According to LDA, titanium monoselenide (TiSe) [P63/mmc] has a unit cell volume of 66.28 Å³, a number of formula units Z of 2 and a volume per atom of 16.57 Å³.

At the r²SCAN level, Hf2Zr3Sn3 [P63/mcm] shows a volume of the conventional unit cell (16 atoms) of 357.9 Å³.

At the PBE level, cubic strontium stannate [Pm-3m] shows a unit cell volume (Z = 1) of 69.36 Å³ and a volume per atom of 13.87 Å³.

At the r²SCAN level, AcCuZr2N4 [Cmcm] shows a unit cell volume (32 atoms) of 427.2 Å³ and a volume per atom of 13.35 Å³.

At the HSE06 level, CaVSi2O6 [C2/c] shows a volume of the conventional unit cell (40 atoms) of 454.4 Å³.

At the r2SCAN+rVV10 level, NiAs-type beryllium telluride [P63/mmc] shows a unit cell volume (Z = 2) of 76.80 Å³ and a volume per atom of 19.20 Å³.

At the PET-OMat-S (machine-learned potential) level, SrCdGe2As4 [P1] shows a unit cell volume of 638.6 Å³ and a number of formula units Z of 3.

According to PBEsol, AgAlSiS4 [C2] has a cell volume of 897.5 Å³, a number of formula units Z of 6 and a volume per atom of 21.37 Å³.

According to r²SCAN, W2BC2 [Imm2] has a unit cell volume of 93.69 Å³, a number of atoms in the cell of 10 and a volume per atom of 9.369 Å³.

According to rev-vdW-DF2, Ga2B2N3As [Pmm2] has a volume of the conventional unit cell of 112.8 Å³, a number of atoms in the cell of 8 and a volume per atom of 14.10 Å³.

According to PBEsol, Cs2MnBr6 [Fm-3m] has a cell volume of 1170 Å³ and a number of formula units Z of 4.

According to SevenNet-l3i5 (machine-learned potential), Ti5Cu7 [P-3m1] has a unit-cell volume (12 atoms) of 167.8 Å³.

According to HSE06, Sr2CdSi [Amm2] has a unit cell volume (Z = 2) of 257.9 Å³.

According to HISS, Hg4Cu4As3P [I4mm] has a conventional cell volume of 431.8 Å³, a number of formula units Z of 2 and a volume per atom of 17.99 Å³.

At the PBEsol level, ZrTiGe2O8 [I-4] shows a unit cell volume of 237.6 Å³, a number of formula units Z of 2 and a volume per atom of 9.900 Å³.

At the CHGNet 0.3.0 (machine-learned potential) level, MnNi2Al [Fm-3m] shows a cell volume of 193.0 Å³, a number of atoms in the cell of 16 and a volume per atom of 12.06 Å³.